DFT results

Crystal	Space group	Method	Refractive index at long wavelengths	Electronic permittivity	Refractive index at 589 nm	Birefringence at long wavelengths	Birefringence at 589 nm	Onset of direct absorption at 1 per μm [eV]
tellurium disulfide (TeS2)	P-3m1	r2SCAN+rVV10 shifted to the HSE06 gap	4.13	17.0	5.14	0.598	1.276	1.17